First-principles data

NaOCN [P21/c, No. 14]
functional: PBE
total spin moment per formula unit: 0.00 μB

AuGeSe [Pbcn, No. 60]
functional: r²SCAN+D4
total spin moment per formula unit: 0.00 μB

NaTl2BiF6 [Fm-3m, No. 225]
functional: r2SCAN
total spin moment per formula unit: 0.00 μB

Cs2KVCl6 [Fm-3m]
functional: PBEsol
remark: another spin order may be lower
total spin moment per formula unit: 2.0 μB

Li3Zn2Be8B3O16 [Pc, No. 7]
functional: r2SCAN
total spin moment per formula unit: 0.00 μB

CaSn2O5 [Cmcm, No. 63]
functional: r2SCAN
total spin moment per formula unit: 0.00 μB

LiCo2Tl [P63/mmc, No. 194]
functional: PBEsol
remark: another spin order may be lower
total spin moment per formula unit: 2.63 μB

K4MnAs2S8 [P2/c, No. 13]
functional: r²SCAN+rVV10
total spin moment per formula unit: 0.00 μB

MnZn3 [Pm-3m]
functional: LDA
remark: other calculations of this phase find no net moment
total spin moment per formula unit: 1.77 μB

Sr2ScRuO6 [P21/c, No. 14]
functional: r2SCAN
total spin moment per formula unit: 0.00 μB

LaNi3B [Imma, No. 74]
functional: r²SCAN+rVV10
total spin moment per formula unit: 0.00 μB

RbNi4As3 [P4/mmm, No. 123]
functional: PBEsol
total spin moment per formula unit: 0.00 μB

CuGeF6 [P-1, No. 2]
functional: r2SCAN
total spin moment per formula unit: 0.00 μB

BaNb7O9 [P4/mmm, No. 123]
functional: r2SCAN
total spin moment per formula unit: 0.00 μB

Gd3(BO3)S3 [P-1, No. 2]
functional: PBE
total spin moment per formula unit: 0.00 μB

CsGdZnTe3 [Cmcm]
functional: HSE06+D3
remark: in its own antiferromagnetic order
total spin moment per formula unit: 0.00 μB